Calculated properties

At the r2SCAN + SOC level, mercury cadmium oxide (HgCd2O3) in No. 166 (remark: The undoped crystal's own electrons and holes change the coefficient by 10 μV/K or more up to 10¹⁹ per cm³ at 600 K and up to 10²⁰ at 900 K, and the second set's often at heavier doping and lower temperature too. Those values, of which some even have their sign reversed, hang on the gap, and on giving electrons and holes the same relaxation time. r2SCAN usually makes a gap too narrow. HSE06 gives these bands a gap of 1.35 eV) shows an undoped electrical conductivity over relaxation time along the a axis at 300 K of 0.00059 ×10¹⁸ per Ω m s, an undoped electrical conductivity over relaxation time along the a axis at 600 K of 0.13 ×10¹⁸ per Ω m s, an undoped electrical conductivity over relaxation time along the a axis at 900 K of 0.95 ×10¹⁸ per Ω m s, a conductivity-to-relaxation-time ratio (undoped, c direction, 300 K) of 0.00067 ×10¹⁸ per Ω m s, a conductivity-to-relaxation-time ratio (undoped, c direction, 600 K) of 0.16 ×10¹⁸ per Ω m s and a conductivity-to-relaxation-time ratio (undoped, c direction, 900 K) of 1.1 ×10¹⁸ per Ω m s.